DFT results

- Pd3AuZn in C2/c: r²SCAN shortest interatomic contact 2.722 angstrom
- La2RhGa in P21/m: r²SCAN shortest interatomic contact 2.724 angstrom